Calculated properties

Compound, Symmetry, Method, Remark, Result
ordered Cd0.5Zn0.5Se0.5Te0.5, Cc, GGA-PBEsol, -, unit cell volume 446.1 Å³; number of atoms in the cell 16; volume per atom 27.88 Å³
Mg5N4Sr, R3m, r2SCAN meta-GGA, -, "unit cell volume (hexagonal axes, 30 atoms) 406.2 Å³"
AsIn2P, P3m1, r2SCAN+rVV10, -, unit cell volume 107.1 Å³; number of formula units Z 1
InIr2Zr2, P4/mbm, r2SCAN meta-GGA, -, unit cell volume (10 atoms) 189.7 Å³
AlCrPtSe4, P2_1/m, r2SCAN+rVV10, -, unit cell volume 913.5 Å³; number of atoms in the cell 42; volume per atom 21.75 Å³
WZrSi2, Pmc21, GGA-PBEsol, doubtful: it relaxed to a cell whose proportions differ from the given one's by over 8%, unit cell volume 124.1 Å³; number of atoms in the cell 8
H4B2O4, P21/c, RPBE, it relaxed far from the starting structure, unit cell volume 549.2 Å³; number of formula units Z 4
CuRhScZn, I-4m2, r2SCAN meta-GGA, -, unit cell volume 117.0 Å³; number of atoms in the cell 8
CdO3Si, R-3, HSE06 hybrid DFT, -, "unit cell volume (hexagonal axes, Z = 6) 311.1 Å³"
UCo2Zn20, Fd-3m, r2SCAN meta-GGA, -, unit cell volume (184 atoms) 2674 Å³; volume per atom 14.53 Å³
YInGaN3, I4mm, GGA-PBE, -, unit cell volume 154.0 Å³; number of atoms in the cell 12
MoO4Sr, P2_1/c, r2SCAN+U, -, unit cell volume (48 atoms) 642.2 Å³
wurtzite AlN, P63mc, rSCAN, -, unit cell volume 41.64 Å³; number of formula units Z 2; volume per atom 10.41 Å³
Ti2RuO, P4/nmm, r2SCAN meta-GGA, -, unit cell volume (24 atoms) 312.0 Å³
Co3CuO, Pm-3m, BEEF-vdW, -, unit cell volume 54.69 Å³; number of atoms in the cell 5
Sr2ZnAsSb, Cmc21, HSE06 hybrid DFT, -, unit cell volume 606.6 Å³; number of atoms in the cell 20
sinoite (N2OSi2), -, SevenNet-0 (machine-learned potential), -, unit cell volume 243.6 Å³; number of atoms in the cell 20; volume per atom 12.18 Å³
AlBi2O6Ti, Fm-3m, GGA-PBEsol, -, unit cell volume (40 atoms) 453.2 Å³
CuAl2-type NiTa2, -, rMS-RPBEl, -, unit cell volume 184.3 Å³; number of formula units Z 4
Cu3Rh2, R-3m, GGA-PBEsol, -, "unit cell volume (hexagonal axes, 15 atoms) 186.0 Å³"
Ca4N4Os, P-1, r2SCAN meta-GGA, -, unit cell volume 273.6 Å³; number of formula units Z 2
beta-quartz O2Si, -, WC, -, unit cell volume (Z = 3) 124.9 Å³
Bi2BrTe, R-3m, optB86b-vdW, -, unit cell volume (hexagonal axes) 842.4 Å³; number of atoms in the cell 24
LuCl3, P63/mmc, r2SCAN+rVV10, -, unit cell volume 245.6 Å³; number of formula units Z 2
In5N4As, Imm2, r2SCAN+rVV10, -, unit cell volume 348.4 Å³; number of formula units Z 2
O8Si3Sn, Cmmm, GGA-PBEsol, -, unit cell volume 213.0 Å³; number of formula units Z 2
CuGe4La2Ni3, P-4m2, r2SCAN meta-GGA, -, unit cell volume (10 atoms) 172.9 Å³
CaCl2, Fm-3m, DFT-LDA, -, unit cell volume 281.9 Å³; number of atoms in the cell 12
BeO, P42/mnm, PBE+D3(BJ), -, unit cell volume (8 atoms) 57.01 Å³
metacinnabar (HgS), -, PET-OMat-S (machine-learned potential), -, unit cell volume 215.8 Å³; number of formula units Z 4
HfMnAu4, C2/m, r2SCAN meta-GGA, -, unit cell volume (12 atoms) 212.5 Å³
AlBiLiO6Sc, R3, AM05, -, unit cell volume (hexagonal axes) 335.7 Å³; number of formula units Z 3